Simulation summary

At the r²SCAN level, Ta2MoRh in P4/mmm shows a states at Fermi level with spin-orbit coupling of 0.64 per eV per atom.
According to r²SCAN, AgIr4S8 in C2/m has a states at Fermi level with spin-orbit coupling of 0.33 per eV per atom.